{"compound": "SeTe3Zr", "space_group": "Ama2", "method": "optB88-vdW", "volume of the conventional unit cell (20 atoms) [Å³]": 617.7}
{"compound": "Br4CdCl2IrRb", "space_group": "C2", "method": "DFT (PBEsol)", "volume of the conventional unit cell (18 atoms) [Å³]": 578.8}